Q: What does r²SCAN give for Hg6ZnCd5Se4Te8 in Fmm2 (+2.4% shear strain between [100] and [010])?
A: The average nearest-neighbour interatomic distance is 2.732 Å, the minimum first-shell coordination distance d_min of Hg is 2.708 Å and the largest Hg–ligand distance in the first coordination shell is 2.837 Å.

Q: What does r²SCAN give for a (110)-oriented surface of cubic PtZnIn in F-43m (4.3 Å film)?
A: The average nearest-neighbour interatomic distance is 2.552 Å, the separation of the film's two opposite outermost atomic planes is 2.690 Å and the minimum interatomic distance is 2.477 Å.